Computed values

Fe₃Ni₄Pt [Pmmm]
functional: PET-OMat-S (machine-learned potential)
G_VRH: 81.63 GPa
Young's modulus (Voigt–Reuss–Hill average): 211.7 GPa
ν_H: 0.297
longitudinal sound speed in the polycrystalline material: 5.206 km s⁻¹
speed of sound (shear waves, polycrystal): 2.798 km s⁻¹
θ_D from elastic constants: 407.5 K

CN₂Ru₂Ti [P3̄m1]
functional: HSE06 hybrid DFT
wavenumber of the lowest-lying optical phonon at the Brillouin zone centre (negative if imaginary): -414.3 cm^-1

TiAl3-type Pd3In [I4/mmm], at 2.5 GPa
functional: HSE06 hybrid DFT
theoretical band gap: 0.0 eV

Cd₄MnPd₅ [P4/mmm]
functional: DFT (PBEsol)
remark: not the ground state
atomic volume: 16 Å3/atom